Computed values

orthorhombic YNiSn2 (Cmcm) / MACE-MPA-0 (machine-learned potential) / volume of the conventional unit cell (16 atoms) 359.0 Å³
Pb2MgSnTe4 (P2/m) / DFT (r2SCAN) / cell volume V (8 atoms) 257.1 Å³ / volume per atom 32.13 Å³
Ni6GeSe2 (P-62m) / hybrid DFT (HSE06) / unit cell volume (9 atoms) 121.9 Å³
monoclinic AcON (C2/m) / DFT (r2SCAN) / unit cell volume 209.3 Å³ / number of atoms in the cell 12